Simulation summary

formula, space group, method, result
LuZn3P3, P63/mmc, HSE06, total spin moment 0.00 μB per formula unit
orthorhombic BeCrB, Pnma, r²SCAN, net magnetic moment 0.00 μB/formula unit